First-principles data

compound	symmetry	system	method	remark	result	observed
CsLiCuBr4	P-1	-	r2SCAN+rVV10	-	m*_DOS (electrons) 6.1 m0; CB effective density of states at 300 K 3.8e+20 per cm³; energy of the next same-spin conduction band above the lowest conduction band 4.02 eV; valence-band hole effective mass 4.8 m0; hole DOS effective mass 5.3 m0; NV (300 K) 3.1e+20 per cm³	-
In2BP3O12	P63/m	on the r2SCAN structure	G0W0 from r2SCAN, plus r2SCAN's shift by spin-orbit coupling	-	computed minimum vertical gap between the valence and conduction bands 7.50 eV	-
ZrMn6GaSn5	P-6m2, #187	-	r2SCAN meta-GGA	-	modulus of elasticity in shear 55.1 GPa; Young modulus 131 GPa; Poisson's ratio 0.19; ρ_calc 7.63 g/cm³; modulus of hydrostatic compression 69.5 GPa; universal anisotropic index 0.06	-
Ge(SO4)2	C2/c, #15	-	r2SCAN+rVV10	-	single-crystal elastic constant C44 9.5 GPa; single-crystal elastic constant C55 36.7 GPa; single-crystal elastic constant C66 4.5 GPa; single-crystal elastic constant C15 -29.3 GPa; single-crystal elastic constant C25 -5.5 GPa; single-crystal elastic constant C35 -30.6 GPa	-
melt-quenched amorphous silicon strontium oxide (Sr/(Si+Sr) = 0.4)	-	-	r2SCAN+rVV10	a learned potential made the glass	high-frequency dielectric constant ε∞ 2.62; static dielectric constant ε0 8.77	-
monoclinic Dy2O3	C2/m	-	GW (G0W0 from r2SCAN)	4f levels left out	computed band gap 6.26 eV	Dy2O3 (Ia-3): band gap 5.0 eV
TiIrP	P21/m, #11	-	HSE06 hybrid DFT	-	computed Eg (with SOC) 0.00 eV	-
zinc-blende InP	F-43m	Fe on In's site	r2SCAN+rVV10 with HSE06 band edges	-	no. of unpaired e⁻ (charge 0) 5; no. of unpaired e⁻ (charge -1) 4	-
D03 Fe3Ge	-	+2.4% uniaxial strain along [111]	MACE-MPA-0 (machine-learned potential)	-	total energy per atom referenced to zero strain 5.804 meV per atom; σ (uniaxial, tension positive) 6.289 GPa	-
Mg2HgCdS4	I-42m, #121	Li-on-Cd substitution (Li_Cd), in the growth that favours it most	r2SCAN with HSE06 band edges	-	ΔEf(q = +1) with the Fermi energy at the VBM 0.32 eV; ΔEf(q = -1) with the Fermi energy at the VBM 1.70 eV	-
Cs2RbBAs2	C2/c, #15	-	r2SCAN+rVV10	-	modulus of elasticity in shear 7.0 GPa; Young modulus 18.5 GPa; Poisson's ratio 0.31; ρ_calc 3.85 g/cm³; modulus of hydrostatic compression 16.6 GPa; universal anisotropic index 0.51	-
K4SnAs2F14	P-1, #2	-	r2SCAN meta-GGA	-	effective mass mn* for electrons 4° away from [10−1] 1.4 m0; effective mass mn* for electrons 12° away from [101] 2.0 m0; me* at 6° from the (010) plane normal 19 m0	-